Computed values

compound & symmetry & case & method & remark & result \\
\hline
ordered Cd$_{0.5}$Zn$_{0.5}$Se & P3m1, No. 156 & H$_{i}$, defect formation energy minimized over growth conditions & r2SCAN+rVV10 with HSE06 band edges & - & energy of formation for net charge +1 with the electron chemical potential at the VBM 0.78 eV; energy of formation for net charge -1 with the electron chemical potential at the VBM 3.57 eV \\
anatase HfO2 & I41/amd & - & r²SCAN & - & frequency of the most intense IR-active phonon 481 1/cm; absolute infrared intensity of the most intense band 2008 km/mol; total infrared absorption intensity 3387 km/mol; highest longitudinal-optic (LO) polar mode frequency 772 1/cm \\
Ni$_{4}$FeLa & P$\bar{6}$m2, No. 187 & - & r²SCAN & - & real part of the dielectric function at 633 nm -7.4; ε$_{2}$ at 633 nm 26 \\
Mn$_{7}$PbBa$_{16}$I$_{48}$ & P$\bar{1}$, No. 2 & - & r2SCAN+U+rVV10 & the magnetic order is undecided & net spin moment 0.07 Bohr magnetons per atom \\
Al$_{2}$CuAgSe$_{4}$ & I$\bar{4}$, No. 82 & - & rev-vdW-DF2 & - & softest optical mode frequency at q = 0 (negative if unstable) 26.36 1/cm \\
CsN$_{3}$H$_{8}$ & C222$_{1}$, No. 20 & - & r2SCAN+SOC & - & band gap E$_{g}$ including spin-orbit coupling (r2SCAN) 2.72 eV \\
ZnSiAs2 & I212121 & start: r²SCAN, carriers: holes & G0W0 from r2SCAN, with spin-orbit coupling where it matters, averaged at 300 K, over all directions & - & average effective mass of holes in one-shot GW 0.41 mₑ \\
AlSr$_{3}$As$_{3}$ & Cmce, No. 64 & As$_{Al}$, defect formation energy minimized over growth conditions & r2SCAN+rVV10 with HSE06 band edges & - & energy of formation for net charge +2 with the electron chemical potential at the VBM 0.51 eV; energy of formation for net charge +1 with the electron chemical potential at the VBM 0.84 eV; energy of formation for net charge 0 with the electron chemical potential at the VBM 1.45 eV; energy of formation for net charge -1 with the electron chemical potential at the VBM 2.67 eV; energy of formation for net charge -2 with the electron chemical potential at the VBM 4.02 eV \\
Rh$_{3}$Ti/zirconia interface & - & - & r2SCAN with HSE06 band edges & a learned potential made the glass; doubtful & Schottky barrier height for holes 3.39 eV \\
RhCoMn$_{2}$Ti$_{2}$Ge$_{2}$ & P$\bar{4}$m2, No. 115 & - & r²SCAN & - & cell volume per atom 12.6 Å³ per atom \\
Mn4Be3S6Se & R3m & - & r²SCAN & - & cell volume per atom 19.2 Å³ per atom \\
IrNi$_{5}$ & Cm, No. 8 & - & r²SCAN & - & formation energy from the elements 0.05 eV/atom \\
PbGe$_{2}$S$_{2}$Se & Cmc2$_{1}$, No. 36 & fixed PbSn$_{2}$S$_{2}$Se cell & HSE & - & softest optical mode frequency at q = 0 (negative if unstable) 29.90 1/cm \\
cubic Ni$_{3}$Ge(100) with an orthorhombic BaAg$_{2}$(011) overlayer & - & - & r2SCAN+rVV10 & - & W$_{sep}$ 2.43 J/m2; closest atomic contact across the interface 2.55 Å; Φ(BaAg$_{2}$) − Φ(Ni$_{3}$Ge) -2.76 eV \\
FeAsO3 & Pnma & - & r2SCAN+U & - & formation energy from the elements -1.40 eV/atom \\
Au$_{2}$Nb$_{4}$CN & P$\bar{3}$m1, No. 164 & - & r²SCAN & - & C$_{abs}$/V of a small sphere in water (400–700 nm) 11 μm²/μm³; C$_{abs}$/V of a small sphere in water (700–1350 nm) 4.8 μm²/μm³ \\